Calculated properties

We ran hybrid DFT (HSE06) on Rb2Na2HfS4 in C222 and found that its volume of the unit cell (18 atoms) is 605.8 Å³.

When RbLi2AsCl6 in R-3 is calculated with mBEEF, the volume of the unit cell (hexagonal axes, 30 atoms) is 831.5 Å³ and the volume per atom is 27.72 Å³.

When MgS in P6_3mc is calculated with DFT (r2SCAN), the volume of the unit cell is 726.1 Å³ and the number of formula units Z is 16.

We ran PET-OMAD-S (machine-learned potential) on AlIn3 in Pm-3m and found that its volume of the unit cell is 93.96 Å³, its number of atoms in the cell is 4 and its volume per atom is 23.49 Å³.

When PbSnC2 in P-4m2 is calculated with optB88-vdW, the volume of the unit cell (Z = 1) is 70.95 Å³ and the volume per atom is 17.74 Å³.

We ran PBE+D3(BJ) on Tl3Ga3Se5Te in Cm and found that its volume of the unit cell (Z = 2) is 682.8 Å³ and its volume per atom is 28.45 Å³.

When GdCuMnGe2 in I-4m2 is calculated with PET-OMat-S (machine-learned potential), the volume of the unit cell is 175.7 Å³ and the number of atoms in the cell is 10.

When wurtzite CdS in P6_3mc is calculated with revPBE+D3(BJ), the volume of the unit cell is 99.87 Å³ and the number of formula units Z is 2.

We ran DFT (r2SCAN) on YZn2 in Imma and found that its volume of the unit cell is 236.6 Å³ and its number of formula units Z is 4.

We ran r2SCAN+U+rVV10 on KCdCoCl5 in C2/c and found that its volume of the unit cell is 845.4 Å³, its number of atoms in the cell is 32 and its volume per atom is 26.42 Å³.

We ran hybrid DFT (HSE06) on MnO in Pca2_1 and found that its volume of the unit cell (24 atoms) is 325.4 Å³ and its volume per atom is 13.56 Å³.

We ran DFT (PBEsol) on FePtB2 in Imma and found that its volume of the unit cell is 146.4 Å³ and its number of atoms in the cell is 16.

When α-LiAlO2 in R-3m is calculated with DFT (PBE), the volume of the unit cell (hexagonal axes) is 99.24 Å³ and the number of formula units Z is 3.

We ran DFT (r2SCAN) on Nd11Rh4Cd9 in Cmmm and found that its volume of the unit cell is 1238 Å³ and its number of atoms in the cell is 48.

We ran r2SCAN+rVV10 on WNBr3 in Pmc21 and found that its volume of the unit cell (Z = 4) is 582.6 Å³.

When In3GaBi4 in I-42m is calculated with PET-OMat-S (machine-learned potential), the volume of the unit cell is 620.0 Å³, the number of atoms in the cell is 16 and the volume per atom is 38.75 Å³.

We ran DFT (r2SCAN) on NbP2 in C2/m and found that its volume of the unit cell is 193.1 Å³ and its number of atoms in the cell is 12.

When HgBe14S15 in I-4 is calculated with DFT (r2SCAN), the volume of the unit cell (Z = 2) is 904.8 Å³ and the volume per atom is 15.08 Å³.

We ran DFT (r2SCAN) on Cr4Ni15Ga in I4/m and found that its volume of the unit cell (40 atoms) is 438.4 Å³ and its volume per atom is 10.96 Å³.

We ran DFT (r2SCAN) on ZrNbP in Pnma and found that its volume of the unit cell (Z = 4) is 205.1 Å³.

When Ca3TlN in Pm-3m is calculated with DFT (PBEsol), the volume of the unit cell (Z = 1) is 116.0 Å³.

We ran DFT (r2SCAN) on MgHg4S4Se in R3m and found that its volume of the unit cell (hexagonal axes) is 781.5 Å³ and its number of formula units Z is 3.

We ran PBEsol+D3 on NaO3Cl in P2_1/m and found that its volume of the unit cell is 131.5 Å³, its number of formula units Z is 2 and its volume per atom is 13.15 Å³.

When TiW3S6Te2 in P3m1 is calculated with r2SCAN+D3(BJ), the volume of the unit cell (12 atoms) is 239.5 Å³.